Within r2SCAN+rVV10, BiNbSbSe6 (C2) is found to have a volume of 27 Å³ per atom. Ru2Sb2O7 (Fd-3m) was studied in r2SCAN, where its energy above hull equals 147 meV/atom, its cohesive energy equals 4.58 eV/atom, its density equals 7.24 g/cm³ and its formation energy with spin-orbit coupling equals -1.159 eV/atom. Within r2SCAN, AlPt2 (Cmc21) (using the Ni2Al cell parameters) (remark: without LO-TO splitting) is found to have a highest zone-center phonon frequency of 543 cm⁻¹. Within r2SCAN, Sn3RuY3 (C2/m) is found to have a site moments (Ru) of 0.04 μB. Sn2Na2S3 (Cm) was studied in r2SCAN+rVV10, where its electron mass (along b) equals 0.78 m_e, its electron mass (along [10−1]) equals 0.88 m_e and its electron mass (at 16° from [101]) equals 1.1 m_e. AlRhFeHf (F-43m) was studied in HSE06, where its sizes of the largest moments within atomic spheres (Fe) equals 1.00 μB. InZr7Hf2C8Sb (R3m) was studied in r2SCAN, where its mean surface energy of the equilibrium shape equals 0.51 J/m², its share of the equilibrium shape on its main form of face equals 85 %, its flatness of the equilibrium shape equals 11.02 and its elongation of the equilibrium shape equals 1. PdTeSe (P3m1) was studied in rev-vdW-DF2, where its formation energy equals -0.3 eV per atom.